At the optPBE-vdW level, NbAs2 (C2/m) shows a unit-cell volume (Z = 4) of 224.7 Å³.
According to vdW-DF3-opt2, zincblende GaN has a unit-cell volume of 92.54 Å³, a number of formula units Z of 4 and a volume per atom of 11.57 Å³.